Calculated properties

We ran PBEsol on Mo4CoGaSe8 (space group F-43m) and found that its unit cell volume is 1101 Å³ and its number of atoms in the cell is 56. We ran r²SCAN+rVV10 on Mg2ThI6 (space group P3m1) and found that its unit cell volume is 315.8 Å³ and its number of atoms in the cell is 9.